DFT results

Formula; Space group; Functional; Result
rubidium zirconate (Rb2ZrO3); Cmcm, No. 63; r²SCAN; "nearest neighbours (Zr–O) 1.91 Å; nearest neighbours (Rb–O) 2.81 Å"
HgAuUTe3; Cmcm, No. 63; r2SCAN+rVV10; "nearest neighbours (Au–Te) 2.73 Å; nearest neighbours (U–Te) 3.07 Å; nearest neighbours (Hg–Te) 3.13 Å"
FeAu3; P4/mmm, No. 123; r²SCAN; "nearest neighbours (Fe–Au) 2.73 Å; nearest neighbours (Au–Au) 2.85 Å"
CeNiF6; Fm-3m, No. 225; r2SCAN+U; "nearest neighbours (Ni–F) 1.99 Å; nearest neighbours (Ce–F) 2.17 Å"
RbNa3(NO3)4; R32; r²SCAN; "nearest neighbours (N–O) 1.25 Å; nearest neighbours (Na–O) 2.32 Å; nearest neighbours (Rb–O) 2.79 Å"
La3Ag3Au2; P-62m, No. 189; r²SCAN; "nearest neighbours (Ag–Ag) 3.01 Å; nearest neighbours (Ag–Au) 3.01 Å; nearest neighbours (La–Au) 3.13 Å"
CaLa2Pd3; P4/mmm, No. 123; r²SCAN; "nearest neighbours (La–Pd) 3.09 Å; nearest neighbours (Ca–Pd) 3.15 Å"
EuPtGe3; I4mm; r²SCAN; "nearest neighbours (Pt–Ge) 2.45 Å; nearest neighbours (Eu–Ge) 3.29 Å"
strontium dodecahydro-closo-dodecaborate (SrB12H12); P31c, No. 159; r²SCAN; "nearest neighbours (B–H) 1.19 Å; nearest neighbours (Sr–H) 2.57 Å"
EuPaAs2; R-3m, No. 166; r2SCAN+rVV10; "nearest neighbours (Pa–As) 2.90 Å; nearest neighbours (Eu–As) 3.04 Å"
C14H14B2N2O12Pt; P-1, No. 2; r2SCAN+rVV10; nearest neighbours (Pt–O) 2.01 Å
YRuIn; P21/m; r²SCAN; "nearest neighbours (Ru–In) 2.73 Å; nearest neighbours (Y–Ru) 2.95 Å"
CrFe3Ir4; I4/mmm; r²SCAN; "nearest neighbours (Fe–Ir) 2.59 Å; nearest neighbours (Cr–Ir) 2.64 Å"
TiPd2Cu; P4/mmm, No. 123; r²SCAN; "nearest neighbours (Pd–Cu) 2.65 Å; nearest neighbours (Ti–Pd) 2.68 Å"
ScZr2As2; P4/mbm, No. 127; r²SCAN; "nearest neighbours (Zr–As) 2.76 Å; nearest neighbours (Sc–As) 2.79 Å"
FeGe2; P4/mmm; r²SCAN; "nearest neighbours (Ge–Ge) 2.50 Å; nearest neighbours (Fe–Ge) 2.52 Å"
LaSc2S3; P-3m1, No. 164; r²SCAN; "nearest neighbours (Sc–S) 2.59 Å; nearest neighbours (La–S) 2.93 Å"
Hf2ZrNiPd3As4; Pm, No. 6; r²SCAN; "nearest neighbours (Ni–As) 2.40 Å; nearest neighbours (Pd–As) 2.45 Å; nearest neighbours (Zr–As) 2.64 Å; nearest neighbours (Hf–As) 2.70 Å"
Mg2FeO3; Cm, No. 8; r2SCAN+U; "nearest neighbours (Mg–O) 2.07 Å; nearest neighbours (Fe–O) 2.10 Å"
MgTi2Ir2CuGa2; P-4m2; r²SCAN; "nearest neighbours (Ti–Cu) 2.62 Å; nearest neighbours (Ti–Ir) 2.62 Å; nearest neighbours (Ir–Ga) 2.63 Å; nearest neighbours (Mg–Ga) 2.69 Å"
Rb2AgNbSe4; Fddd, No. 70; r2SCAN+rVV10; "nearest neighbours (Nb–Se) 2.42 Å; nearest neighbours (Ag–Se) 2.63 Å; nearest neighbours (Rb–Se) 3.51 Å"
NaCuF4; P2_1/c, No. 14; r²SCAN; "nearest neighbours (Cu–F) 1.75 Å; nearest neighbours (Na–F) 2.22 Å"
ScRuAl2; P2_1/m, No. 11; r²SCAN; "nearest neighbours (Ru–Al) 2.53 Å; nearest neighbours (Sc–Ru) 2.65 Å"
CsCu2CoBr8; P-1; r2SCAN+U+rVV10; "nearest neighbours (Cu–Br) 2.30 Å; nearest neighbours (Co–Br) 2.54 Å; nearest neighbours (Cs–Br) 3.60 Å"
Y3ZnN; Pnma, No. 62; r²SCAN; "nearest neighbours (Y–N) 2.40 Å; nearest neighbours (Y–Zn) 2.86 Å"
Eu2Au6Al3; R-3c, No. 167; r²SCAN; "nearest neighbours (Au–Al) 2.58 Å; nearest neighbours (Eu–Au) 3.24 Å"
CaHfSiO5; C2/c; r²SCAN; "nearest neighbours (Si–O) 1.64 Å; nearest neighbours (Hf–O) 2.00 Å; nearest neighbours (Ca–O) 2.20 Å"
Pd2Si3; P6_3/mmc, No. 194; r²SCAN; nearest neighbours (Pd–Si) 2.43 Å
Mg2AsN3; Cmc2_1, No. 36; r²SCAN; "nearest neighbours (As–N) 1.76 Å; nearest neighbours (Mg–N) 2.07 Å"
CeRuIn; C2/m, No. 12; r²SCAN; "nearest neighbours (Ce–Ru) 2.22 Å; nearest neighbours (Ru–In) 2.78 Å"
Y4ZnIn3; P4/mmm, No. 123; r²SCAN; "nearest neighbours (Y–Zn) 3.08 Å; nearest neighbours (Y–In) 3.24 Å"
Tl3AgMo2O8; P-3m1, No. 164; r²SCAN; "nearest neighbours (Mo–O) 1.77 Å; nearest neighbours (Ag–O) 2.49 Å; nearest neighbours (Tl–O) 2.51 Å"